Calculated properties

a trigonal Pt3CuAg2(10-10) slab (P-3m1) (outermost layer PtAg, subsurface PtCu) was studied in r²SCAN, where its electron work function equals 4.9 eV.

a hexagonal FrHgSb(0001) slab (P63/mmc) was studied in r2SCAN+rVV10, where its electron work function equals 1.5 eV.

The (101) surface of TaNb2Mo3 (P4/mmm) (6.1 Å film) was studied in r²SCAN, where its electron work function equals 3.7 eV.

a rhombohedral Nb7Rh6(01-18) slab (R-3m) was studied in r²SCAN, where its electron work function equals 4.1 eV.

The (01-15) surface of Ti4CN3 (R-3m) (ending in half a plane of N over Ti, N, Ti and C) was studied in r²SCAN, where its electron work function equals 3.5 eV.

a monoclinic CuSn2As3(001) slab (Cc) (outermost layer Cu, subsurface 2 Sn) was studied in r2SCAN+rVV10, where its electron work function equals 4.4 eV.

Within r²SCAN, a tetragonal MgPt5Si(113) slab (P4/mmm) is found to have an electron work function of 5.1 eV.

Within r²SCAN, the (310) surface of Co3InN (Pm-3m) is found to have an electron work function of 4.3 eV.